Calculated properties

Calculations on Hg2GeSe4 in I-4 (gap: own, wavelength: 589, thickness: 500) with r²SCAN with independent particles and r²SCANh's gap, at long wavelengths yield a zero-frequency IPA refractive index n(0) of 2.927 and a zero-frequency birefringence at the independent-particle level of 0.076.